First-principles data

HSE06 gives LaZn₂As₂(112̄0) surface (No. 164) (d_slab = 8.5 Å) a calculated band gap Eg of 0.00 eV.

HSE06 predicts that the (100) surface of Zn2Ni3O8 (C2/m) (ending in Zn over 4 O, from the bulk band edges) has an E_vac − E_CBM of 5.52 eV.

r²SCAN+rVV10 shifted to the HSE06 gap gives CaYAuTe₃ (No. 11) a RI at 589 nm (close to the ab-plane normal) of 3.46, a nb(589 nm) of 3.49 and an index of refraction at 7° to the a-axis for a wavelength of 589 nm of 3.90.

r²SCAN gives Cu3Ir4Si2 (P-3m1) a lowest Γ-point phonon frequency excluding acoustic modes (imaginary reported as negative) of 93.78 1/cm.